DFT results

## CoSb2O3Br2 (P-1)
r2SCAN+rVV10 results
quadrupolar coupling at the ¹²¹Sb nucleus: 16.28 mm/s